Calculated properties

Q: What does DFT-HSE06 give for Zn3ScInSe6 (R3)?
A: The unit cell volume (hexagonal axes, Z = 3) is 861.4 Å³ and the volume per atom is 26.10 Å³.

Q: What does DFT-r2SCAN give for AcTiRh (P4/nmm)?
A: The unit-cell volume is 143.0 Å³ and the number of formula units Z is 2.

Q: What does GAM give for MgGa2 (I4/mmm)?
A: The cell volume (Z = 2) is 111.8 Å³ and the volume per atom is 18.63 Å³.

Q: What does DFT-r2SCAN give for KLa2NbO6 (C2/m)?
A: The unit cell volume is 631.6 Å³ and the number of atoms in the cell is 40.

Task: estimate the DFT-PBEsol result for GaB4As4Sb (Imm2).
Answer: conventional cell volume (Z = 2) 320.3 Å³

Q: What does DFT-PBEsol give for CuAgP (F-43m)?
A: The volume of the unit cell is 187.0 Å³, the number of atoms in the cell is 12 and the volume per atom is 15.58 Å³.

Q: What does PET-OMAD-S (machine-learned potential) give for SnGe5Si10 (P1)?
A: The cell volume (16 atoms) is 344.5 Å³ and the volume per atom is 21.53 Å³.

Task: estimate the PET-OMAD-S (machine-learned potential) result for Ru3Pd (Pm-3m).
Answer: cell volume V 54.39 Å³, number of formula units Z 1 and volume per atom 13.60 Å³

Task: estimate the DFT-r2SCAN result for Hf10In3Sb3 (P-62m).
Answer: unit-cell volume 347.8 Å³, number of atoms in the cell 16 and volume per atom 21.74 Å³

Task: estimate the r2SCAN+rVV10 result for ordered ZnSe0.5Te0.5 (P3m1).
Answer: cell volume 101.0 Å³, number of atoms in the cell 4 and volume per atom 25.26 Å³

Task: estimate the DFT-PBEsol result for CaHgAs (P-1).
Answer: volume of the conventional unit cell 149.3 Å³ and number of atoms in the cell 6

Q: What does DFT-HSE06 give for Ta3HfW2 (P4/mmm)?
A: The cell volume is 107.6 Å³ and the number of formula units Z is 1.

Task: estimate the DFT-r2SCAN result for CaHfZn17 (R3m).
Answer: conventional cell volume (hexagonal axes) 862.4 Å³ and number of atoms in the cell 57

Task: estimate the DFT-PBEsol result for RuB (I41md).
Answer: cell volume 79.93 Å³ and number of atoms in the cell 8

Task: estimate the BEEF-vdW result for Fe2Au5Si (Pbam) (remark: not the ground state).
Answer: conventional cell volume (Z = 2) 268.4 Å³

Q: What does DFT-r2SCAN give for triiron nitride (P6322)?
A: The conventional cell volume (8 atoms) is 81.52 Å³.

Task: estimate the r2SCAN+rVV10 result for Tl4SrCl6 (R-3c).
Answer: conventional cell volume (hexagonal axes) 2031 Å³, number of formula units Z 6 and volume per atom 30.77 Å³

Q: What does SCAN give for antifluorite dilithium oxide?
A: The cell volume is 97.95 Å³ and the number of atoms in the cell is 12.

Task: estimate the DFT-r2SCAN result for PdPtCu (I4mm).
Answer: unit cell volume (6 atoms) 83.58 Å³

Q: What does rVV10 give for OsSe2Br12 (C2/m)?
A: The unit cell volume (Z = 2) is 918.4 Å³ and the volume per atom is 30.61 Å³.

Q: What does DFT-PBEsol give for Co2In (P63/mmc)?
A: The conventional cell volume is 80.56 Å³ and the number of formula units Z is 2.

Task: estimate the DFT (LDA) result for β-tin elemental silicon.
Answer: unit cell volume 59.79 Å³ and number of atoms in the cell 4

Task: estimate the DFT-r2SCAN result for ordered Cd0.5Zn0.5O (Cmc21).
Answer: conventional cell volume (16 atoms) 206.3 Å³

Q: What does r2SCAN+rVV10 give for YRu2Sb (Fm-3m)?
A: The unit cell volume is 278.2 Å³ and the number of atoms in the cell is 16.

Task: estimate the DFT-HSE06 result for LiBaSF (R-3m).
Answer: cell volume (hexagonal axes) 518.9 Å³ and number of formula units Z 6

Q: What does DFT-PBEsol give for Ni4PdAl3 (P4/mmm)?
A: The unit-cell volume (Z = 1) is 95.51 Å³.

Q: What does DFT-r2SCAN give for Pt2HfIn (P63/mmc)?
A: The cell volume V (Z = 2) is 148.1 Å³.

Task: estimate the DFT-r2SCAN result for Sc5BSn3 (P63/mcm).
Answer: volume of the unit cell 380.6 Å³, number of atoms in the cell 18 and volume per atom 21.15 Å³

Task: estimate the DFT-r2SCAN result for Y3CuO (P4/mbm).
Answer: cell volume V 203.8 Å³ and number of atoms in the cell 10

Task: estimate the DFT-PBEsol result for Sc2SiSe (R-3m).
Answer: unit cell volume (hexagonal axes) 237.2 Å³ and number of atoms in the cell 12

Q: What does DFT-PBEsol give for Ti2MoNi (P4/mmm)?
A: The unit-cell volume (4 atoms) is 56.97 Å³.

Task: estimate the DFT-r2SCAN result for Au7ZnAl2 (I4/mmm).
Answer: volume of the unit cell 353.8 Å³ and number of atoms in the cell 20